First-principles data

When Ti5Ru6 (space group Immm) (-2% biaxial strain in the (100) plane) is calculated with r2SCAN, the longest Ru bond length in the first coordination shell is 3.033 Å and the strain perpendicular to the (100) plane is 1.986 %.